DFT results

* Gd(OH)S (space group P2_1/m): DFT (r2SCAN) Vzz(S) -0.96 ×10²¹ V/m², (Vxx − Vyy)/Vzz at the S site 0.83, magnitude of CQ(S) 1.61 MHz, highest ν_NQR(S) 0.895 MHz
* CsAgPdF6 (space group P312): DFT (r2SCAN) Vzz(Cs) -5.46 ×10²¹ V/m², (Vxx − Vyy)/Vzz at the Cs site 0.00, magnitude of CQ(Cs) 0.453 MHz, highest ν_NQR(Cs) 0.097 MHz, Vzz(Ag) 6.58 ×10²¹ V/m², (Vxx − Vyy)/Vzz at the Ag site 0.00
* Cs2ZrBr4F2 (space group C2/m): r2SCAN+rVV10 Vzz(F) 1.38 ×10²¹ V/m², (Vxx − Vyy)/Vzz at the F site 0.80
* LaHf2Sn (space group Cmcm): DFT (r2SCAN) Vzz(La) -1.69 ×10²¹ V/m², (Vxx − Vyy)/Vzz at the La site 0.01, magnitude of CQ(La) 8.41 MHz, highest ν_NQR(La) 1.80 MHz, Vzz(Sn) 1.52 ×10²¹ V/m², (Vxx − Vyy)/Vzz at the Sn site 0.04